First-principles data

Compound & Space group & Theory & Phonon entropy at 298 K calculated with r2SCAN [J/(mol K)] & r2SCAN maximum zone-center phonon frequency without the nonanalytic correction [cm-1] & Largest-magnitude imaginary frequency in the r2SCAN phonon spectrum (shown as negative, 0 if none) [cm-1] & r2SCAN frequency of the lowest optical mode at Γ (negative values denote imaginary frequencies) [cm-1] & Mean vibrational frequency from the r²SCAN functional [cm-1] & Zero-point energy (r2SCAN) [meV atom⁻¹] \\
\hline
stannite Cu$_{2}$HgSnS$_{4}$ & - & r²SCAN, harmonic & 284.8 & 343 & 0 & 45 & 178 & 33.1 \\
Lu$_{2}$Ta$_{3}$N$_{4}$ & #194 & r²SCAN, harmonic & 208.8 & 652 & 0 & 16 & 312 & 58.0 \\
Au$_{3}$Cd & #221 & r²SCAN, harmonic & 202.8 & 138 & 0 & 65 & 81 & 15.1 \\
pyrite-type MgSe$_{2}$ & - & r²SCAN, harmonic & 100.2 & 274 & 0 & 82 & 170 & 31.7 \\